First-principles data

We ran DFT-r2SCAN on FeGaAl2 (space group P42/mnm) and found that its cell volume is 245.1 Å³ and its number of atoms in the cell is 16.
We ran DFT-r2SCAN on PbHfS3 (space group Pnma) and found that its unit cell volume (Z = 4) is 485.8 Å³ and its volume per atom is 24.29 Å³.
We ran DFT-r2SCAN on orthorhombic ordered RhSi0.5Ge0.5 (space group Pmc21, no. 26) and found that its unit cell volume is 114.7 Å³ and its number of atoms in the cell is 8.
When trigonal LiSmPd2P2 (space group P-3m1, no. 164) is calculated with DFT-PBEsol, the unit cell volume is 95.96 Å³, the number of formula units Z is 1 and the volume per atom is 15.99 Å³.
When orthorhombic MgZnGe2As4 (space group P2221, no. 17) is calculated with r²SCAN+rVV10, the cell volume is 383.5 Å³ and the number of formula units Z is 2.
We ran HSEsol on tetragonal ordered GaSb0.5P0.5 (space group P-4m2, no. 115) and found that its cell volume V (4 atoms) is 94.96 Å³.
We ran DFT-r2SCAN on trigonal CsTlRhF6 (space group P312, no. 149) and found that its conventional cell volume (Z = 1) is 199.7 Å³ and its volume per atom is 22.19 Å³.
When tetragonal Mn15O16 (space group I41/amd, no. 141) is calculated with r²SCAN+U, the volume of the conventional unit cell (124 atoms) is 1381 Å³ and the volume per atom is 11.14 Å³.
When cubic Y16AgZn7S32 (space group P-43m, no. 215) is calculated with r²SCANh, the cell volume is 1331 Å³ and the number of atoms in the cell is 56.
When Ni2Pt2GeSi3 (space group Pm) is calculated with PET-OMat-S (machine-learned potential), the unit cell volume (8 atoms) is 113.8 Å³.
When hexagonal RbPbBi (space group P63mc, no. 186) is calculated with DFT-PBEsol, the volume of the unit cell (Z = 2) is 248.3 Å³ and the volume per atom is 41.39 Å³.
When orthorhombic Ta5TiN6 (space group Imm2, no. 44) is calculated with PET-MAD-S 1.6 (machine-learned potential), the volume of the conventional unit cell (24 atoms) is 271.3 Å³.
We ran PBE+D4 on Bi2Te3-type In2Te3 and found that its unit cell volume (hexagonal axes) is 455.4 Å³, its number of atoms in the cell is 15 and its volume per atom is 30.36 Å³.
When tetragonal Zr2Nb3Co4CuSn5 (space group I-4m2, no. 119) is calculated with DFT-r2SCAN, the volume of the conventional unit cell (Z = 2) is 544.2 Å³.
We ran rev-vdW-DF2 on rhombohedral ScSnSbTe4 (space group R3m, no. 160) and found that its cell volume (hexagonal axes) is 659.8 Å³, its number of atoms in the cell is 21 and its volume per atom is 31.42 Å³.
We ran CHGNet 0.3.0 (machine-learned potential) on triclinic Ti2VTe4 (space group P-1, no. 2) and found that its cell volume is 169.0 Å³ and its number of formula units Z is 1.
We ran DFT-r2SCAN on tetragonal Ga8SbAs7 (space group P-42m, no. 111) and found that its unit cell volume is 375.5 Å³ and its number of formula units Z is 1.
When CsAlF4 (space group P-62m) is calculated with r²SCAN+rVV10, the unit-cell volume (18 atoms) is 281.0 Å³ and the volume per atom is 15.61 Å³.
When LiBH4 (space group Cc) is calculated with r²SCAN+rVV10, the volume of the unit cell is 193.0 Å³ and the number of formula units Z is 4.
When orthorhombic YPdGa2 (space group Cmcm, no. 63) is calculated with DFT-r2SCAN, the cell volume is 293.3 Å³ and the number of formula units Z is 4.
We ran rev-vdW-DF2 on NaBa2Cu3S5 (space group C2/m) and found that its cell volume V is 928.4 Å³ and its number of atoms in the cell is 44.
When rhombohedral SrAuS2 (space group R-3m, no. 166) is calculated with DFT (LDA) (remark: doubtful: the cell's symmetry or starting geometry may have kept it from a lower structure), the volume of the unit cell (hexagonal axes) is 374.1 Å³, the number of formula units Z is 3 and the volume per atom is 31.17 Å³.
We ran DFT-r2SCAN on orthorhombic TiMoSi4 (space group F222, no. 22) and found that its unit-cell volume is 327.8 Å³ and its number of atoms in the cell is 24.
We ran DFT-PBEsol on rhombohedral ordered Ge0.6Si0.4 (space group R-3m, no. 166) and found that its conventional cell volume (hexagonal axes) is 646.8 Å³, its number of atoms in the cell is 30 and its volume per atom is 21.56 Å³.